We ran PET-MAD-S 1.6+D3(BJ) (machine-learned potential) on 4H-SnS2 and found that its unit cell volume (Z = 2) is 137.5 Å³.
We ran PBEsol on Ta3Co3Ge2Si (#174) and found that its unit cell volume (Z = 1) is 121.5 Å³.
When TaWSe4 (#164) is calculated with PBE+D3(BJ), the unit cell volume (12 atoms) is 247.5 Å³.
When Li2Ca4Si4O13 (#2) is calculated with r2SCAN, the unit cell volume (Z = 2) is 566.3 Å³ and the volume per atom is 12.31 Å³.